DFT results

AlCuTa (Amm2, orthorhombic) | r2SCAN | bulk modulus B 184 GPa
In8As7P (F-43m), holes | HSE06 with spin–orbit coupling | Seebeck coefficient at 900 K and a carrier concentration of 1e+18 cm⁻³ 17 uV/K | Seebeck coefficient at 900 K and a carrier concentration of 1e+19 cm⁻³ 402 uV/K | Seebeck coefficient at 900 K and a carrier concentration of 1e+20 cm⁻³ 238 uV/K | Seebeck coefficient at 900 K and a carrier concentration of 1e+21 cm⁻³ 98 uV/K
HfPd9Al2 (P4/mmm) | r2SCAN | EFG tensor eigenvalue Vzz for Hf -0.36 ×10²¹ V/m² | EFG asymmetry (Hf) 0.00 | Hf quadrupolar coupling magnitude 29.0 MHz | highest pure quadrupole resonance frequency of hafnium 6.21 MHz | EFG tensor eigenvalue Vzz for Al 0.04 ×10²¹ V/m² | EFG asymmetry (Al) 0.00
Heusler GaNi2Ta, on the lattice of HfNi2Ga | r2SCAN | average DOS within approximately ±0.2 eV of the Fermi level 0.532 states/eV per atom | mean Fermi velocity ⟨vF⟩ 3.931 10⁵ m/s | largest local spin magnetic moment μ_spin 0.000 Bohr magnetons
Mg6RhBi2 (Immm) | r²SCAN+rVV10 | ρλ along the worst axis 39.8 ×10⁻¹⁶ Ω m²
hexagonal boron nitride, B-on-N antisite adjacent to substitutional Al on the B site | PBE0 | complex binding energy (positive = bound) for (Al_B-B_N)[0] formed from Al_B[0] + B_N[0] 0.69 eV | complex binding energy (positive = bound) for (Al_B-B_N)[−1] formed from Al_B[0] + B_N[−1] 0.61 eV | complex binding energy (positive = bound) for (Al_B-B_N)[−2] formed from Al_B[0] + B_N[−2] 0.54 eV
Rb3Tl3HgF8 (R-3m) | r2SCAN | electron DOS mass mde 0.79 m₀ | conduction band effective density of states Nc at 300 K 1.8e+19 cm^-3 | E_CB2 − E_CB1 1.07 eV | mh* 9.1 m₀ | density of states effective mass of holes 10 m₀ | hole effective density of states (Nv) at 300 K 8.5e+20 cm^-3
O5SiV2 (Fddd, orthorhombic), at 600 K | r²SCAN+U | force from third-order IFCs as % of that from second-order IFCs at classical thermal displacements 20 | 100 × τ_4ph⁻¹/τ_total⁻¹ for heat-carrying modes 13 | tunnelling contribution as a percentage of thermal conductivity 18